Ba–O pair in the 400 nm Ga18In18N36 layer doped at 1×10¹⁷ cm⁻³
functional: SRH generation in a device model with HSE06 levels and capture coefficients
log10 of the current density in the dark: -14.9 A/cm²

Ca in a 250 nm thick Ga21In15N36 layer doped to 3 × 10¹⁶ cm⁻³
functional: drift-diffusion with HSE06 levels and capture coefficients
log10 of the current density in the dark: -25.5 A/cm²